PET-OMat-S (machine-learned potential) run on Bi3SbV4O16 in P2, no. 3 finished: unit-cell volume = 331.3 Å³, number of formula units Z = 1
MACE-MPA-0 (machine-learned potential) run on MgCu2GeTe4 in I-42m, no. 121 finished: unit-cell volume = 471.3 Å³, number of atoms in the cell = 16
DFT-r2SCAN run on Mo2IrSi3 in P4/mmm, no. 123 finished: unit-cell volume (Z = 1) = 81.10 Å³, volume per atom = 13.52 Å³
DFT-r2SCAN run on Mg5Pt6Ga in Immm, no. 71 finished: unit-cell volume (Z = 2) = 366.5 Å³
PW91 run on spinel CdAl2O4 in Fd-3m finished: unit-cell volume = 606.0 Å³, number of formula units Z = 8
MACE-MPA-0+D3(BJ) (machine-learned potential) run on C3H3BrO2 in Cmc2_1, no. 36 finished: unit-cell volume (36 atoms) = 476.6 Å³, volume per atom = 13.24 Å³
r2SCAN+U run on MoO(PO4) in Pnma finished: unit-cell volume = 358.7 Å³, number of formula units Z = 4
DFT-r2SCAN run on Ni3Sb2Se2 in C2/m, no. 12 finished: unit-cell volume = 513.2 Å³, number of atoms in the cell = 28